First-principles data

| compound | space group | method | result |
|---|---|---|---|
| KScTi2O6 (potassium scandium titanium oxide) | Amm2 | DFT (PBE) | volume of the conventional unit cell (Z = 2) 246.3 Å³ |
| GePbC | P-3m1 | PET-MAD-S 1.6 (machine-learned potential) | unit cell volume (6 atoms) 121.6 Å³; volume per atom 20.27 Å³ |
| intermetallic Mg5Y | Cmmm | MACE-MPA-0 (machine-learned potential) | unit-cell volume (Z = 2) 295.4 Å³ |
| Ba4Cu3O6(O2) | Cmcm | r2SCAN meta-GGA | unit cell volume (Z = 4) 992.4 Å³ |
| ScIrSi (scandium iridium silicide) | Pnma | DFT (PBE) | conventional cell volume 193.2 Å³; number of atoms in the cell 12; volume per atom 16.10 Å³ |
| CaBi2S4 (calcium bismuth sulfide) | R-3m | rVV10 | volume of the unit cell (hexagonal axes, 21 atoms) 545.2 Å³; volume per atom 25.96 Å³ |
| MoRh2Al5 | Cm | PET-OMAD-S (machine-learned potential) | unit-cell volume 229.8 Å³; number of formula units Z 2 |
| CuIn2PS2 | I-4m2 | r2SCAN meta-GGA | unit-cell volume (12 atoms) 272.3 Å³ |